DFT results

Cu2NdO8Sm3 (space group P4mm) by HSE06 hybrid DFT (remark: 4f moments left out) -> sizes of the largest moments within atomic spheres (Cu) 0.66 μB
RhRuScSi (space group F-43m) by r2SCAN meta-GGA -> electrons per atom (filled shells, Si 3p) 2.8, band centre from the Fermi level (filled shells, Si 3p) -4.71 eV
Ga5H9 (space group I4mm) by GW (G0W0@PBEsol) -> computed band gap 4.32 eV
tin(IV) bromide (SnBr4) (space group I-42m) by r²SCAN+D3(BJ) -> computed band gap 2.93 eV
Ca3Li4N6Si2 (space group C2/c) by r2SCAN meta-GGA -> formation energy -1.15 eV/atom
germanium nitride (Ge3N4) (space group P31c), Ga_Ge, 6c site (0.09, 0.83, 0.3) by r²SCAN with HSE06 band edges (remark: further charges may be stable) -> zero phonon line (electron capture at charge 0) 2.82 eV, relaxation energy (electron capture at charge 0) 0.72 eV, mean phonon energy (electron capture at charge 0) 58 meV, lower bound on the Huang Rhys factor (electron capture at charge 0) 12.4, classical barrier to nonradiative capture (electron capture at charge 0) 1.53 eV, emission peak if radiative (electron capture at charge 0) 2.10 eV
CsNbB2O6 (space group Pmn21), Ba on Cs's site, in the growth that favours it most by r²SCAN with HSE06 band edges (remark: further charges may be stable) -> formation energy with Fermi level at valence band top (charge +1) -3.26 eV
Bi2MnInO6 (space group P1) by r²SCAN+U and HSE06 (remark: signs depend on the cell's orientation) -> piezoelectric stress coefficient (e31) 0.49 C/m², piezoelectric stress coefficient (e32) 0.22 C/m², piezoelectric stress coefficient (e33) 2.05 C/m², piezoelectric stress coefficient (e34) 0.09 C/m², piezoelectric stress coefficient (e35) -0.35 C/m², piezoelectric stress coefficient (e36) -0.18 C/m²
AgF6ScZn (space group P-31c) by r2SCAN meta-GGA -> mean electron effective mass 0.59 m_e
NdSmO2Cl2 (space group P4mm) by HSE06 hybrid DFT (remark: 4f levels left out) -> computed band gap 6.12 eV
Ga4La2PdPt3 (space group P-4m2) by r2SCAN meta-GGA -> formation energy -1.05 eV/atom
MgP2Pd5 (space group Immm) by r2SCAN meta-GGA -> states at the Fermi level per eV per atom of its element (Pd 4d) 0.26, states at the Fermi level per eV per atom of its element (P 3p) 0.49
BeCdSe2 (space group I-42d), Ga_Be, 1-in-8 replacement by HSE06 hybrid DFT (remark: doubtful: it includes the strain energy of another functional's geometry) -> substitution energy 1.99 eV
Al8GaPd2 (space group C2/m) by r2SCAN meta-GGA -> formation energy -0.31 eV/atom
Ba6NPt (space group P-31m) by r²SCAN+rVV10 -> states at the Fermi level per eV per atom of its element (Ba 5d) 0.51, states at the Fermi level per eV per atom of its element (Pt 5d) 0.047, states at the Fermi level per eV per atom of its element (N 2p) 0.24
Al2GaN4Y (space group Pmm2), uniaxially strained by +1.2% along [010] by r2SCAN meta-GGA -> static dielectric constant 10.6